Calculated properties

With PBEsol, we obtain for GeO₈SiZr₂ (space group Cmm2) a conventional cell volume of 254.2 Å³, a number of atoms in the cell of 24 and a volume per atom of 10.59 Å³.
Calculations on AlBrS (space group Pmn2₁) with BEEF-vdW yield a unit-cell volume (Z = 2) of 170.0 Å³.
With r²SCAN, we obtain for Rb₂₂Ca₅O₁₆ (rubidium calcium oxide) (space group Pm) a volume of the unit cell (43 atoms) of 1003 Å³.
Calculations on Cl₄IRb₅ (space group P4/mmm) with PBE yield a unit-cell volume of 397.9 Å³ and a number of formula units Z of 1.
Calculations on B₂Cu₂S₁₀Si₃ (space group C222) with r²SCAN yield a cell volume (34 atoms) of 599.4 Å³.
With PBEsol, we obtain for K₂S₆Sb₂Zr (space group P3̄) a conventional cell volume of 291.3 Å³, a number of atoms in the cell of 11 and a volume per atom of 26.49 Å³.
Calculations on CsRbSe (cesium rubidium selenide) (space group F4̄3m) with HSE06 yield a cell volume (Z = 4) of 567.1 Å³.
With PBEsol, we obtain for Mn₄PbSeTe₄ (space group R3m) a conventional cell volume (hexagonal axes, Z = 3) of 936.4 Å³.